DFT results

Compound  Symmetry  System  Functional  Magnetic-ion share of the DMFT DOS at the gap edge where that share is smaller (0 if gapless or if a wide band sets the gap) [%]  Electronic heat capacity coefficient by DMFT [mJ/(mol K²)]
Cu<sub>3</sub>Ni<sub>2</sub>  P-3m1  double counting: fixed, bands: r2scan, kelvin: 600  r2SCAN+DMFT at 600 K with a fixed double counting  0.00  12.0
SnV<sub>6</sub>Sb  Pm-3  -  PBEsol+DMFT at 600 K with a fixed double counting  0.00  24